PBEsol predicts that tetragonal Co2AlRu3Cu2 (I4mm) has a cell volume V of 195.3 Å³ and a number of formula units Z of 2.
r²SCAN predicts that tetragonal YZnGa2 (P4/mmm) has a cell volume V (4 atoms) of 75.15 Å³.
r2SCAN+rVV10 predicts that orthorhombic HgBeS2 (Pna2_1) has a cell volume V (16 atoms) of 304.3 Å³.
PBE gives hexagonal GeO2 a cell volume V (9 atoms) of 129.1 Å³.
r²SCAN gives hexagonal YPtIn (P-62m) a cell volume V of 195.1 Å³ and a number of formula units Z of 3.
BEEF-vdW predicts that crocoite (PbCrO4) has a cell volume V (Z = 4) of 385.2 Å³.
r2SCAN+rVV10 predicts that orthorhombic ScSbS3 (Pnma) has a cell volume V of 459.2 Å³ and a number of atoms in the cell of 20.
r2SCAN+rVV10 gives ZnInAsTe (R3m) a cell volume V (hexagonal axes, Z = 3) of 338.2 Å³.
r2SCAN+U gives Mn3Nb6O11 (P-3m1) a cell volume V of 245.2 Å³ and a number of atoms in the cell of 20.
rVV10 gives trigonal Sn2HfS3Se3 (P3m1) a cell volume V (Z = 1) of 225.6 Å³.
PBE gives K2PtH4 (I4/mmm) a cell volume V (14 atoms) of 263.3 Å³ and a volume per atom of 18.81 Å³.
r²SCAN predicts that orthorhombic K2LiAlP2 (Ibam) has a cell volume V (24 atoms) of 550.6 Å³ and a volume per atom of 22.94 Å³.
LDA predicts that tetragonal ZnCdGeSe4 (I-4) has a cell volume V (Z = 2) of 343.5 Å³.
LAK predicts that trigonal InAlAs2 (P3m1) has a cell volume V of 106.4 Å³, a number of formula units Z of 1 and a volume per atom of 26.61 Å³.
r²SCAN gives triclinic BaSn7P10 (P1) a cell volume V of 478.0 Å³ and a number of atoms in the cell of 18.
r²SCAN gives tetragonal TiV2Mo (P4/mmm) a cell volume V (4 atoms) of 59.64 Å³.